Calculations on monoclinic Y2H2O2SeS (space group Pm) (in the unit cell of In2H2O2SeS) with PBEsol yield a lowest optical phonon at the zone centre (negative if imaginary) of 25.89 cm⁻¹, a mean electronic relative permittivity of 4.904 and a long-wavelength refractive index (mean over directions) of 2.215. Calculations on Zr2TiTe6 (space group P-3m1) with rVV10 yield a lowest optical phonon at the zone centre (negative if imaginary) of 21.93 cm⁻¹. Calculations on trigonal PSeCl (space group P3m1) (in the unit cell of AsSeCl) with PET-OMat-S+D3(BJ) (machine-learned potential) yield a lowest optical phonon at the zone centre (negative if imaginary) of 49.82 cm⁻¹. With r2SCAN+D3(BJ)-ATM, we obtain for tetragonal Rb2GeF2Cl4 (space group I4/mmm) a lowest optical phonon at the zone centre (negative if imaginary) of -38.71 cm⁻¹, a mean electronic relative permittivity of 2.483, a long-wavelength refractive index (mean over directions) of 1.576 and a birefringence (extraordinary less ordinary index) of -0.090.